{"compound": "NiCo2Si3", "space_group": "P4/mmm", "method": "DFT (PBEsol)", "wavenumber of the lowest-lying optical phonon at the Brillouin zone centre (negative if imaginary) [cm^-1]": 99.39, "isotropically averaged linear thermal expansion coefficient (TEC) at 300 K [ppm/°C]": 14.36, "average Grüneisen parameter at 300 K": 2.678, "constant-pressure heat capacity at 300 K [J/(mol K)]": 141.84, "third-law entropy at 298.15 K [J/(mol K)]": 166.92}
{"compound": "ScVO4", "space_group": "Cmcm", "method": "DFT (PBEsol)", "wavenumber of the lowest-lying optical phonon at the Brillouin zone centre (negative if imaginary) [cm^-1]": 131.3, "isotropically averaged linear thermal expansion coefficient (TEC) at 300 K [ppm/°C]": 5.036, "average Grüneisen parameter at 300 K": 0.522, "constant-pressure heat capacity at 300 K [J/(mol K)]": 110.16, "third-law entropy at 298.15 K [J/(mol K)]": 107.94, "mean clamped-ion dielectric constant": 4.508, "measured": "ScVO4 (zircon, I41/amd): linear thermal expansion coefficient = 4.05 10⁻⁶/K (along a, 293 to 1473 K, high-temperature XRD)"}
{"compound": "Ti6Ga2O", "space_group": "Fm-3m", "method": "PET-OMAD-S (machine-learned potential)", "wavenumber of the lowest-lying optical phonon at the Brillouin zone centre (negative if imaginary) [cm^-1]": 129.5, "isotropically averaged linear thermal expansion coefficient (TEC) at 300 K [ppm/°C]": 9.341, "average Grüneisen parameter at 300 K": 1.435, "constant-pressure heat capacity at 300 K [J/(mol K)]": 202.05, "third-law entropy at 298.15 K [J/(mol K)]": 239.94}